Calculated properties

r2SCAN+rVV10 gives monoclinic Rb3NpSb2Te6 (space group #12) a conduction-band effective mass along a of 0.43 m0, an electron effective mass along the b axis of 0.44 m0 and an electron effective mass perpendicular to the ab plane of 9.7 m0.
r2SCAN+U+rVV10 gives monoclinic CuF2·2H2O (space group #12) an occupation n_3d per Cu atom of 9.1, a centroid of the occupied Cu 3d PDOS (E_VBM = 0) of -2.49 eV, an occupation n_2p per O atom of 5.1, a centroid of the occupied O 2p PDOS (E_VBM = 0) of -3.66 eV, an occupation n_1s per H atom of 0.3 and a centroid of the occupied H 1s PDOS (E_VBM = 0) of -6.76 eV.
r2SCAN predicts that tetragonal Ti2MoTc3 (space group #123) has an imaginary dielectric function ε2 (interband only) at 3 eV of 32 and an imaginary dielectric function ε2 (interband only) at 5 eV of 16.
r2SCAN predicts that NbCoZn2 (space group F-43m) has an electronic DOS at the Fermi energy of 0.095 per eV per atom.
r2SCAN gives a (010) slab of orthorhombic Zr2TiN (space group #71) (8.1 Å film) an E_surf of 1.92 J m⁻².
r2SCAN gives monoclinic Yb5Co4Si14 (space group #14) an Yb 5d PDOS at EF (states/eV/Yb atom) of 0.27, an Yb 4f PDOS at EF (states/eV/Yb atom) of 2.23, a Co 3d PDOS at EF (states/eV/Co atom) of 0.48 and a Si 3p PDOS at EF (states/eV/Si atom) of 0.14.
r2SCAN with HSE06 band edges predicts that a Mg vacancy (V_Mg) in tetragonal MgHgZn2S4 (space group #121) has a charge-state transition level (2+/0) referenced to the VBM of 0.77 eV, a charge-state transition level (2+/0) under the CBM of 1.91 eV, a charge-state transition level (0/2-) referenced to the VBM of 1.20 eV and a charge-state transition level (0/2-) under the CBM of 1.47 eV.
r2SCAN predicts that trigonal LaMgAuP2 (space group #156) (at 300 K) has a phonon thermal conductivity along the a axis of 2.0 W m⁻¹ K⁻¹, a phonon thermal conductivity along b of 2.0 W m⁻¹ K⁻¹ and a lattice thermal conductivity κl in the c direction of 1.1 W m⁻¹ K⁻¹.